{"compound": "Ti4RhIr", "space_group": "P4/mmm, No. 123", "method": "r2SCAN", "elastic shear modulus [GPa]": 99.7, "tensile modulus [GPa]": 253, "ν": 0.27, "volumetric mass density [g/cc]": 8.85, "bulk modulus (K) [GPa]": 183, "Ranganathan–Ostoja-Starzewski anisotropy index": 0.14}
{"compound": "BaAgBSe3", "space_group": "C2/m", "method": "r²SCAN+rVV10 shifted to the HSE06 gap", "index of refraction at 589 nm for light polarized 6° from the c-axis": 2.48, "principal refractive index at 589 nm (axis close to the bc-plane normal)": 2.79, "refractive index nb at 589 nm": 3.01}